| Formula | Symmetry | Method | Remark | Result |
|---|---|---|---|---|
| La5Pd2Pb | I4/mcm | r2SCAN | - | volume of the conventional unit cell 969.0 Å³; number of formula units Z 4 |
| TiRhAs | Pnma | PBEsol | - | volume of the conventional unit cell (Z = 4) 175.9 Å³ |
| InAl2AsP2 | Cmc2_1 | r²SCAN+rVV10 | - | volume of the conventional unit cell 544.3 Å³; number of atoms in the cell 24 |
| Cs2TlVF6 | R-3m | PBE+U | - | volume of the conventional unit cell (hexagonal axes) 625.5 Å³; number of atoms in the cell 30; volume per atom 20.85 Å³ |
| MgIr5Al2B2 | Cmmm | r2SCAN | - | volume of the conventional unit cell 262.8 Å³; number of atoms in the cell 20 |
| WGeC2 | R3m | MACE-MPA-0 (machine-learned potential) | - | volume of the conventional unit cell (hexagonal axes) 149.2 Å³; number of atoms in the cell 12 |
| BiAsO4 | I-4 | TPSS | - | volume of the conventional unit cell (12 atoms) 302.3 Å³; volume per atom 25.19 Å³ |
| Mn2GaS4 | Fd-3m | HSE06 | not the ground state | volume of the conventional unit cell 1081 Å³; number of formula units Z 8 |
| Sb2TeSe4 | C2/m | LDA | - | volume of the conventional unit cell 413.1 Å³; number of atoms in the cell 14 |
| CoIrNi2Si8 | C2/m | LDA | - | volume of the conventional unit cell (Z = 2) 317.7 Å³ |
| SiGe | I-4m2 | r2SCAN | - | volume of the conventional unit cell 67.72 Å³; number of formula units Z 2 |
| PbCeN | P4/nmm | r2SCAN | - | volume of the conventional unit cell (Z = 2) 135.8 Å³ |
| Sb2O3 | Pccn | r2SCAN | - | volume of the conventional unit cell (20 atoms) 342.4 Å³ |
| PtCoO2 | R-3m | PET-OMAD-S (machine-learned potential) | - | volume of the conventional unit cell (hexagonal axes) 120.9 Å³; number of atoms in the cell 12 |
| Sc2CuPdAl2 | C2/m | HISS | - | volume of the conventional unit cell (Z = 2) 201.3 Å³; volume per atom 16.77 Å³ |
| CoGe | P6/mmm | PBEsol | - | volume of the conventional unit cell (Z = 3) 80.10 Å³ |